DFT results

At the r2SCAN level, triclinic PdPo7O16 (P1) shows a unit-cell volume (24 atoms) of 339.6 Å³.